Simulation summary

In the lab, Ni6S2Sn (butianite, tetragonal, I4/mmm) shows a density of 7.353 g/cm³ (X-ray density). Ni6S2Sn (I4mm) was studied in r²SCAN, where its convex hull distance ΔE_hull equals 41 meV atom⁻¹, its cohesive energy per atom equals 4.38 eV/atom, its total density of states (TDOS) at E_F equals 0.55 per eV per atom, its band-structure Sommerfeld coefficient γ_band equals 11.70 mJ/(mol K²), its crystallographic density D_x equals 7.56 g/cm³ and its formation energy E_f calculated with spin–orbit coupling (SOC) equals -0.258 eV/atom. Within r²SCAN, GeP3 (R-3m) is found to have a cohesive energy per atom of 3.48 eV/atom, a total density of states (TDOS) at E_F of 0.20 per eV per atom, a band-structure Sommerfeld coefficient γ_band of 1.88 mJ/(mol K²) and a crystallographic density D_x of 3.78 g/cm³. Fe2Ta3Zr2 (C2/m) was studied in PBEsol+DMFT, where its Sommerfeld coefficient γ equals 15.057 mJ/(mol K²). Al8Hf3Mo (R3m) was studied in r²SCAN, where its convex hull distance ΔE_hull equals 88 meV atom⁻¹, its cohesive energy per atom equals 4.84 eV/atom, its total density of states (TDOS) at E_F equals 0.38 per eV per atom, its band-structure Sommerfeld coefficient γ_band equals 10.8 mJ/(mol K²), its crystallographic density D_x equals 7.12 g/cm³ and its formation energy E_f calculated with spin–orbit coupling (SOC) equals -0.386 eV/atom.